Simulation summary

When FeB-type ZrSi is calculated with r2SCAN, the cell volume V is 141.3 Å³, the number of formula units Z is 4 and the volume per atom is 17.66 Å³.
When Ti4CrN3 (P63/mmc) is calculated with PET-OMat-S (machine-learned potential), the cell volume V (Z = 2) is 178.1 Å³.
We ran GFN1-xTB (tight binding) on GaAl4PAs4 (Imm2) and found that its cell volume V is 438.4 Å³ and its number of formula units Z is 2.
We ran BEEF-vdW on the strontium iridium oxide Sr2IrO4 (I4/mmm) and found that its cell volume V is 202.6 Å³ and its number of formula units Z is 2.
When Al2PAs (P3m1) is calculated with GFN1-xTB (tight binding), the cell volume V is 257.7 Å³ and the number of formula units Z is 3.
When the lithium titanium chromium sulfide Li2TiCrS4 (P2/m) is calculated with PBEsol, the cell volume V (8 atoms) is 121.1 Å³.
When Mo2W2S5Te3 (P3m1) is calculated with rVV10, the cell volume V (12 atoms) is 254.4 Å³.
We ran r2SCAN+SOC on Zr5IrGa2 intermetallic (I4/mmm) and found that its cell volume V is 306.7 Å³, its number of formula units Z is 2 and its volume per atom is 19.17 Å³.
We ran MACE-MPA-0 (machine-learned potential) on Mn3AuN (P-4m2) and found that its cell volume V (5 atoms) is 62.72 Å³.
When the chromium phosphide CrP (Cmcm) is calculated with TM, the cell volume V (Z = 4) is 91.77 Å³.
When TiAl2 intermetallic (P2/m) is calculated with PBEsol, the cell volume V (6 atoms) is 93.38 Å³.
We ran GFN1-xTB (tight binding) on zinc-blende BP (F-43m) and found that its cell volume V is 95.74 Å³ and its number of atoms in the cell is 8.
We ran r2SCAN on ThIrGa intermetallic (P-62m) and found that its cell volume V (Z = 3) is 185.0 Å³ and its volume per atom is 20.55 Å³.
When Ni2Rh3Ir (P4/mmm) is calculated with r2SCAN, the cell volume V (Z = 1) is 77.64 Å³.
We ran rVV10 on cubic SrF2 (Fm-3m) and found that its cell volume V (Z = 4) is 197.6 Å³.
When the lanthanum scandium oxide LaScO3 (P63/mmc) is calculated with HSE06, the cell volume V is 149.9 Å³ and the number of atoms in the cell is 10.
We ran PBE on NiIn2 (I4/mcm) and found that its cell volume V (12 atoms) is 229.9 Å³.
When the indium sulfide In2S3 (C2/m) is calculated with HSE06, the cell volume V (20 atoms) is 464.7 Å³.
When GeSb2Te4 (R3m) is calculated with rev-vdW-DF2, the cell volume V (hexagonal axes) is 655.1 Å³, the number of formula units Z is 3 and the volume per atom is 31.20 Å³.
When thortveitite-type Sc2Ge2O7 is calculated with BEEF-vdW, the cell volume V is 285.2 Å³, the number of atoms in the cell is 22 and the volume per atom is 12.97 Å³.
When Mg4SSeTe2 (R3m) is calculated with PBEsol, the cell volume V (hexagonal axes) is 686.0 Å³ and the number of formula units Z is 3.
When ScVO3 (R3c) is calculated with r2SCAN, the cell volume V (hexagonal axes) is 323.7 Å³, the number of formula units Z is 6 and the volume per atom is 10.79 Å³.
We ran LDA on SnGeSe2 (Pmn21) and found that its cell volume V is 189.8 Å³ and its number of atoms in the cell is 8.
We ran MACE-MPA-0 (machine-learned potential) on CaHgSn (P63mc) and found that its cell volume V is 160.9 Å³ and its number of formula units Z is 2.